According to r²SCAN, In2NiYb [No. 63] has a bulk modulus of 74 GPa.
According to HSE06 + SOC, electrons in Na2PtF6 [P321] (remark: The electrons are so heavy that they may hop rather than move in bands, which the calculation assumes) has a Seebeck coefficient at 900 K (doping 1e+18 per cm³) of -882 μV/K, a Seebeck coefficient at 900 K (doping 1e+19 per cm³) of -684 μV/K, a Seebeck coefficient at 900 K (doping 1e+20 per cm³) of -485 μV/K and a Seebeck coefficient at 900 K (doping 1e+21 per cm³) of -284 μV/K.
According to r2SCAN+rVV10, Cl6LiOs [No. 12] has a Curie Weiss temperature of -179 K.
At the GGA-PBEsol level, SrIrZnCd [Cm] shows a density of states within about 0.4 eV of the Fermi level of 0.503 states/eV per atom, a highest zone-centre vibration of the computed cell of 211.4 cm⁻¹ and an energy of mixing from SrIrZn2 and SrIrCd2 in the R3m structure of 60.41 meV/atom.
At the r²SCAN level, Zr5Pb3Si [P63/mcm] shows a bulk modulus of 109 GPa.
At the r²SCAN level, CuPd12Sn3 [No. 123] shows a formation energy of -0.4 eV per atom.
According to HSE06, CsMnGe2Br8 [P-1] has a computed least direct gap of 1.13 eV.
According to r²SCAN, Ir2P2Sr [No. 15] has an elastic constant (C44) of 63.0 GPa, an elastic constant (C55) of 43.1 GPa, an elastic constant (C66) of 60.8 GPa, an elastic constant (C15) of 6.6 GPa, an elastic constant (C25) of 6.5 GPa and an elastic constant (C35) of 12.8 GPa.